DFT results

1. Ca2AuSb in Fm-3m, #225, V_Au: HSE06 trap level E_t − E_v (1+/0) 0.36 eV, trap depth E_c − E_t (1+/0) 0.00 eV
2. Fe6CoAl in P4/mmm, (112) surface: r2SCAN workfunction 4.8 eV
3. RaPbSi2O6 in Cmcm, #63, absolute temperature 300 K: r2SCAN median heat-carrier lifetime in the least thermally conductive direction 8.9 ps
4. Cs2Zn3GeAs4 in C222: r2SCAN+rVV10 small-sphere absorption in water over the 400–700 nm range 3.9 μm²/μm³, small-sphere absorption in water over the 700–1350 nm range 0.89 μm²/μm³